At the PBEsol+DMFT level, BaCoSn<sub>3</sub> (space group I4mm) shows an electronic specific-heat coefficient γ of 7.480 mJ/(mol K²).

According to r2SCAN, BaMg<sub>2</sub>SiZn (space group I4mm) has a hull distance of 32 meV/atom, an atomization energy per atom of 2.62 eV/atom, a D(E<sub>F</sub>) of 0.37 per eV per atom, a bare electronic specific heat coefficient γ of 4.35 mJ/(mol K²) and a density ρ of 3.73 g/cm3.

At the r2SCAN level, AsSY (space group P4/nmm) shows an atomization energy per atom of 5.10 eV/atom, a D(E<sub>F</sub>) of 0.07 per eV per atom, a bare electronic specific heat coefficient γ of 0.48 mJ/(mol K²) and a density ρ of 5.25 g/cm3.

At the r2SCAN level, LaMg<sub>2</sub>Pd (space group Cmcm) shows a hull distance of 0.0 meV/atom, an atomization energy per atom of 3.40 eV/atom, a D(E<sub>F</sub>) of 0.52 per eV per atom, a bare electronic specific heat coefficient γ of 4.92 mJ/(mol K²) and a density ρ of 5.13 g/cm3.

According to r2SCAN, Ca<sub>2</sub>Mg<sub>3</sub>Pt<sub>2</sub>Sn (space group Cm) has a hull distance of 53 meV/atom, an atomization energy per atom of 3.74 eV/atom, a D(E<sub>F</sub>) of 0.41 per eV per atom, a bare electronic specific heat coefficient γ of 7.76 mJ/(mol K²), a density ρ of 6.10 g/cm3 and an energy of formation including the spin-orbit interaction of -0.732 eV/atom.

At the PBEsol+DMFT level, Y3ZrIr2Rh2 (space group P4mm) shows an electronic specific-heat coefficient γ of 9.528 mJ/(mol K²).

According to r2SCAN, Nb3PtN (space group Cmcm) has a hull distance of 74 meV/atom, an atomization energy per atom of 6.79 eV/atom, a D(E<sub>F</sub>) of 0.71 per eV per atom, a bare electronic specific heat coefficient γ of 8.35 mJ/(mol K²), a density ρ of 10.87 g/cm3 and an energy of formation including the spin-orbit interaction of -0.843 eV/atom.

At the PBEsol+DMFT level, epsilon-NTi<sub>2</sub> (-1.5% uniaxial strain parallel to [001]) shows an electronic specific-heat coefficient γ of 4.395 mJ/(mol K²).

According to r2SCAN, ScZrNiSi2 (space group C2/m) has a hull distance of 0.0 meV/atom, an atomization energy per atom of 5.68 eV/atom, a D(E<sub>F</sub>) of 0.43 per eV per atom, a bare electronic specific heat coefficient γ of 5.10 mJ/(mol K²) and a density ρ of 5.22 g/cm3.

According to r2SCAN, BaNi2As4 (space group I4/mmm) has a hull distance of 61 meV/atom, an atomization energy per atom of 3.80 eV/atom, a D(E<sub>F</sub>) of 0.39 per eV per atom, a bare electronic specific heat coefficient γ of 6.44 mJ/(mol K²) and a density ρ of 6.24 g/cm3.

According to PBEsol+DMFT at 600 K with a fixed double counting, FeScSi (space group P-62m) (double counting: fixed, bands: pbesol, kelvin: 600) has a spectral weight on magnetic ions normalised to the total at the poorer edge of the DMFT energy gap, assigned 0 if there is no gap or a broad band sets it of 0.00 % and an electronic heat capacity coefficient by DMFT of 27.9 mJ/(mol K²).

At the PBEsol+DMFT level, Ru2Cu2Co (space group Immm) shows an electronic specific-heat coefficient γ of 29.965 mJ/(mol K²).

According to r2SCAN+U, BaSr4Mo5O15 (space group P4/mmm) has a hull distance of 29 meV/atom, a D(E<sub>F</sub>) of 0.12 per eV per atom, a bare electronic specific heat coefficient γ of 7.2 mJ/(mol K²) and a density ρ of 6.15 g/cm3.

At the a learned potential, harmonic, at constant volume, without any electrons' part, on a structure that the potential relaxed and DFT didn't level, La<sub>3</sub>Ni<sub>2</sub>O<sub>12</sub>SnTiY (space group P2<sub>1</sub>/m) shows a MLIP harmonic C<sub>V</sub>(298 K) of 398 J/(mol K).

According to r2SCAN, AlPtRhSc (space group F-43m) has a hull distance of 96 meV/atom, an atomization energy per atom of 5.83 eV/atom, a D(E<sub>F</sub>) of 0.69 per eV per atom, a bare electronic specific heat coefficient γ of 6.48 mJ/(mol K²), a density ρ of 9.99 g/cm3 and an energy of formation including the spin-orbit interaction of -1.135 eV/atom.

According to r2SCAN, Ag<sub>2</sub>F<sub>6</sub>K (space group P4/mmm) has a hull distance of 36 meV/atom, an atomization energy per atom of 3.01 eV/atom, a D(E<sub>F</sub>) of 0.29 per eV per atom, a bare electronic specific heat coefficient γ of 6.21 mJ/(mol K²) and a density ρ of 4.15 g/cm3.

At the r2SCAN level, Ba<sub>3</sub>Ga<sub>2</sub>Zn<sub>9</sub> (space group Immm) shows a hull distance of 133 meV/atom, an atomization energy per atom of 1.98 eV/atom, a D(E<sub>F</sub>) of 0.61 per eV per atom, a bare electronic specific heat coefficient γ of 20.3 mJ/(mol K²) and a density ρ of 5.73 g/cm3.

At the r2SCAN level, B<sub>2</sub>La<sub>5</sub>N<sub>6</sub> (space group C2/m) shows a hull distance of 0.0 meV/atom, an atomization energy per atom of 6.21 eV/atom, a D(E<sub>F</sub>) of 0.09 per eV per atom, a bare electronic specific heat coefficient γ of 2.9 mJ/(mol K²) and a density ρ of 6.56 g/cm3. Experiment gives B2La5N6 (monoclinic) a density of 6.55 g/cm³ (X-ray density).

According to r2SCAN, amorphous iron-tungsten-boron alloy (55 at.% Fe, 13 at.% W and 32 at.% B) (remark: a learned potential made the glass) has a vibrational entropy at 300 K of 2.78 k_B per atom and a zero point energy E<sub>ZP</sub> of 55.7 meV/atom.

According to PBEsol+DMFT, YNiSiN (space group P4/nmm) has an electronic specific-heat coefficient γ of 4.428 mJ/(mol K²).

According to a learned potential, harmonic, on a structure that the potential relaxed and DFT didn't, PbFe2O4 (space group Pnma) has a first phononic band gap edge ratio from a machine-learned interatomic potential (upper/lower, 1 when there is no gap) of 1, a zero-point energy from a machine-learned potential of 55.0 meV/atom and a vibrational contribution to the entropy at T = 298 K (ML potential) of 160.3 J/(mol K).

According to r2SCAN+U, BaMnO<sub>8</sub>Se<sub>2</sub> (space group R-3) has a C<sub>V</sub> at 50 K of 58 J/(mol K), a C<sub>V</sub> at 100 K of 118 J/(mol K), a C<sub>V</sub> at 200 K of 186 J/(mol K), a C<sub>V</sub> at 298 K of 224 J/(mol K), a C<sub>V</sub> at 600 K of 272 J/(mol K) and a C<sub>V</sub> at 1000 K of 289 J/(mol K).

According to r2SCAN, AlMgO<sub>5</sub>P (space group P2<sub>1</sub>/c) has a C<sub>V</sub> at 50 K of 12.8 J/(mol K), a C<sub>V</sub> at 100 K of 43.2 J/(mol K), a C<sub>V</sub> at 200 K of 93.6 J/(mol K), a C<sub>V</sub> at 298 K of 125.6 J/(mol K), a C<sub>V</sub> at 600 K of 171.2 J/(mol K) and a C<sub>V</sub> at 1000 K of 188.0 J/(mol K).

According to PBEsol+DMFT, Cr<sub>2</sub>Hf<sub>3</sub>Mn<sub>6</sub>Zr (space group R3m) has an electronic specific-heat coefficient γ of 70.08 mJ/(mol K²).

At the r2SCAN level, LaRuGe3 (space group I4mm) shows a phonon entropy S<sub>ph</sub>(50 K) of 20.0 J/(mol K), a phonon entropy S<sub>ph</sub>(100 K) of 64.0 J/(mol K), a phonon entropy S<sub>ph</sub>(200 K) of 133.5 J/(mol K), a phonon entropy S<sub>ph</sub>(298 K) of 179.5 J/(mol K), a phonon entropy S<sub>ph</sub>(600 K) of 264.5 J/(mol K) and a phonon entropy S<sub>ph</sub>(1000 K) of 327.5 J/(mol K).

According to r2SCAN, B<sub>4</sub>SiV<sub>3</sub> (space group Pmmm) has a hull distance of 90 meV/atom, an atomization energy per atom of 6.11 eV/atom, a D(E<sub>F</sub>) of 0.42 per eV per atom, a bare electronic specific heat coefficient γ of 7.84 mJ/(mol K²) and a density ρ of 5.27 g/cm3.

At the r2SCAN level, amorphous Mo51W49 (remark: a learned potential made the glass; some cells are partly ordered) shows a vibrational entropy at 300 K of 4.28 k_B per atom and a zero point energy E<sub>ZP</sub> of 28.4 meV/atom.

At the r2SCAN level, CaCoN<sub>2</sub>Sr (space group C2/m) shows a phonon entropy S<sub>ph</sub>(50 K) of 9.5 J/(mol K), a phonon entropy S<sub>ph</sub>(100 K) of 34.5 J/(mol K), a phonon entropy S<sub>ph</sub>(200 K) of 84.0 J/(mol K), a phonon entropy S<sub>ph</sub>(298 K) of 122.5 J/(mol K), a phonon entropy S<sub>ph</sub>(600 K) of 201.5 J/(mol K) and a phonon entropy S<sub>ph</sub>(1000 K) of 263.5 J/(mol K).

According to r2SCAN, FeLa<sub>6</sub>Ni<sub>2</sub> (space group P2<sub>1</sub>/c) has a hull distance of 138 meV/atom, an atomization energy per atom of 4.18 eV/atom, a D(E<sub>F</sub>) of 1.02 per eV per atom, a bare electronic specific heat coefficient γ of 21.69 mJ/(mol K²) and a density ρ of 6.45 g/cm3.

According to r2SCAN+rVV10, BN (space group P-6m2) has a C<sub>V</sub> at 50 K of 1.4 J/(mol K), a C<sub>V</sub> at 100 K of 4.8 J/(mol K), a C<sub>V</sub> at 200 K of 12.2 J/(mol K), a C<sub>V</sub> at 298 K of 19.4 J/(mol K), a C<sub>V</sub> at 600 K of 35.0 J/(mol K) and a C<sub>V</sub> at 1000 K of 43.2 J/(mol K). In experiments on BN (phase not stated), the heat capacity is 19.9 J/(mol K).

At the r2SCAN+rVV10 level, CdS<sub>2</sub>O<sub>3</sub>·2H<sub>2</sub>O (space group P2<sub>1</sub>/c) shows a C<sub>V</sub> at 50 K of 42 J/(mol K), a C<sub>V</sub> at 100 K of 86 J/(mol K), a C<sub>V</sub> at 200 K of 144 J/(mol K), a C<sub>V</sub> at 298 K of 178 J/(mol K), a C<sub>V</sub> at 600 K of 228 J/(mol K) and a C<sub>V</sub> at 1000 K of 254 J/(mol K).

According to PBEsol, AgBaBiSr (space group F-43m) has a lowest zone-centre optic mode frequency (negative when imaginary) of 52.61 1/cm, an average linear CTE at 300 K of 18.24 ppm/K, a Grüneisen coefficient at a temperature of 300 K of 1.479, a heat capacity at 300 K under constant pressure of 101.08 J/(mol K) and an entropy at 298.15 K of 215.08 J/(mol K).